DFT results

| compound | space group | theory | unit cell volume [Å³] | number of atoms in the cell |
|---|---|---|---|---|
| Na₂ZrP₂O₈ | P3̄ | r²SCAN | 181.7 | 13 |